Calculated properties

## PdTeSe (space group P-3m1), spin-orbit: if heavy
the Boltzmann equation for a metal (r²SCAN, scaled by Ziman's formula, with PBEsol's spin-orbit correction) results
phonon-limited resistivity at 77 K from the Ziman formula (r2SCAN, including any spin-orbit correction): 6.02 micro-ohm cm